{"formula": "tetragonal GaRuV", "sg": "I4mm", "xc": "hybrid DFT (HSE06)", "unit cell volume (6 atoms) [Å³]": 80.47}
{"formula": "tetragonal In2PdIr", "sg": "P4/mmm", "xc": "DFT (r2SCAN)", "cell volume V [Å³]": 68.32, "number of atoms in the cell": 4}
{"formula": "rhombohedral Cs2I5Cl", "sg": "R-3m", "xc": "DFT (LDA)", "volume of the conventional unit cell (hexagonal axes) [Å³]": 975.9, "number of formula units Z": 3}
{"formula": "tetragonal ZnSr2F6", "sg": "I4/mmm", "xc": "hybrid DFT (HSE06)", "unit cell volume (18 atoms) [Å³]": 252.7}
{"formula": "Mn4Al3Si5", "sg": "P4mm", "xc": "DFT (r2SCAN)", "unit cell volume (12 atoms) [Å³]": 141.7, "volume per atom [Å³]": 11.81}
{"formula": "tetragonal ReCsS4", "sg": "I4_1/amd", "xc": "DFT (PBEsol)", "conventional cell volume [Å³]": 781.2, "number of atoms in the cell": 24}
{"formula": "trigonal Au2CaKAs2", "sg": "P-3m1", "xc": "DFT (r2SCAN)", "unit-cell volume (Z = 1) [Å³]": 150.6}
{"formula": "trigonal GeSe2", "sg": "P3_121", "xc": "MS2", "unit cell volume (Z = 3) [Å³]": 243.3}